Computed values

In–Ga–Zn–O glass (14.3 at.% In, 14.3 at.% Ga, 14.3 at.% Zn and 57.1 at.% O), zinc vacancy defect (VZn), site average
functional: HSE06
remark: this method missed its lab check; a learned potential made the glass
E_vert(-2→-1) referenced to the valence band maximum: 0.40 eV
EC − Et, vertical transition -2 → -1: 2.35 eV

Nb2V3Al (R-3m, No. 166), -2.4% equibiaxial strain in (11-20)
functional: HSE12s
mean atomic volume: 14.6 Å^3/atom

GaAl2N2Sb (P21)
functional: N12
mean atomic volume: 14.4 Å^3/atom

CdC2O4·3H2O (P-1, No. 2)
functional: r²SCAN+rVV10
elastic tensor component C45: -2.1 GPa
elastic tensor component C46: 1.5 GPa
elastic tensor component C56: -7.2 GPa

Ce2Ir3Ge5 (Ibam)
functional: r²SCAN
Ge 4s electron count per atom (filled states): 1.3
mean energy of the filled germanium 4s states measured from the Fermi level: -9.18 eV
Ge 4p electron count per atom (filled states): 2.7
mean energy of the filled germanium 4p states measured from the Fermi level: -3.78 eV

SnGe3Si6 (Imm2, No. 44), +3% (100) biaxial strain, out-of-plane dimension fixed
functional: PET-MAD-S 1.6 (machine-learned potential)
softest optical mode frequency at q = 0 (negative if unstable): 62.85 1/cm

PaIO6 (R-3)
functional: r²SCAN
Pa 6d electron count per atom (filled states): 1.6
centre of gravity of the occupied Pa 6d states with respect to the top of the valence band: -3.25 eV
Pa 5f electron count per atom (filled states): 1.5
centre of gravity of the occupied Pa 5f states with respect to the top of the valence band: -1.99 eV
I 5p electron count per atom (filled states): 1.3
centre of gravity of the occupied I 5p states with respect to the top of the valence band: -5.98 eV

NiSnO3 (R-3, No. 148)
functional: r²SCAN
a-axis length: 5.252 angstrom
unit-cell edge length c: 13.93 angstrom
density ρ: 6.748 g cm⁻³
average nearest-neighbor distance: 2.037 angstrom
mean separation ⟨d⟩ between tin and its 6 closest neighbors: 2.084 angstrom